DFT results

When the interface between Pb (111) and YF3 (111) is calculated with r2SCAN+rVV10 with HSE06 band edges, the Schottky barrier height for electrons is 3.96 eV.
When the interface between Rh (111) and YF3 (010) is calculated with r2SCAN+rVV10 with HSE06 band edges, the Schottky barrier height for electrons is 3.93 eV.